Calculated properties

Within r2SCAN+rVV10, monoclinic LiGaBr3 [P21/m] is found to have a vibrational entropy (50 K) of 37.0 J/(mol K), a vibrational entropy (100 K) of 87.0 J/(mol K), a vibrational entropy (200 K) of 158.5 J/(mol K), a vibrational entropy (298 K) of 205.0 J/(mol K), a vibrational entropy (600 K) of 290.0 J/(mol K) and a vibrational entropy (1000 K) of 353.0 J/(mol K).
Within PET-MAD, harmonic, at constant volume, on a structure that the potential relaxed and DFT didn't, monoclinic MgZnBeO3 [Cc] is found to have a harmonic heat capacity at 298 K by a learned potential of 102.6 J/(mol K).
tetragonal ZnIn2Ga8 [P4/mmm] was studied in r²SCAN, where its energy above hull equals 103 meV/atom, its cohesive energy equals 2.54 eV/atom, its states at Fermi level equals 0.37 per eV per atom, its unenhanced Sommerfeld coefficient equals 9.7 mJ/(mol K²) and its density equals 6.46 g/cm³.
Within r2SCAN+rVV10, PbSn2Po3 [Immm] is found to have an energy above hull of 8 meV/atom, a cohesive energy of 3.10 eV/atom, a states at Fermi level of 0.009 per eV per atom, an unenhanced Sommerfeld coefficient of 0.12 mJ/(mol K²), a density of 8.55 g/cm³ and a formation energy with spin-orbit coupling of -0.115 eV/atom.
VCo2Pt6 [C2/m] was studied in r²SCAN, where its energy above hull equals 65 meV/atom, its cohesive energy equals 5.63 eV/atom, its states at Fermi level equals 0.76 per eV per atom, its unenhanced Sommerfeld coefficient equals 16.20 mJ/(mol K²), its density equals 17.37 g/cm³ and its formation energy with spin-orbit coupling equals -0.261 eV/atom.
SrAu2ZnAl [I-4m2] was studied in r²SCAN, where its energy above hull equals 10 meV/atom, its cohesive energy equals 3.36 eV/atom, its states at Fermi level equals 0.47 per eV per atom, its unenhanced Sommerfeld coefficient equals 5.60 mJ/(mol K²), its density equals 8.88 g/cm³ and its formation energy with spin-orbit coupling equals -0.646 eV/atom.
orthorhombic TbNiGa4 [Cmcm] was studied in r²SCAN, where its energy above hull equals 4 meV/atom, its states at Fermi level equals 0.30 per eV per atom, its unenhanced Sommerfeld coefficient equals 4.20 mJ/(mol K²) and its density equals 8.18 g/cm³.
Y4BiSe2 [Cmcm] was studied in r2SCAN+rVV10, where its energy above hull equals 21 meV/atom, its cohesive energy equals 5.10 eV/atom, its states at Fermi level equals 0.45 per eV per atom, its unenhanced Sommerfeld coefficient equals 7.35 mJ/(mol K²), its density equals 6.37 g/cm³ and its formation energy with spin-orbit coupling equals -1.474 eV/atom.